Calculated properties

[r²SCAN+U, scaled to measurement] Ca2Ga2GeO7 melilite: energy of Mn²⁺'s emission from r2SCAN+U = 1.93 eV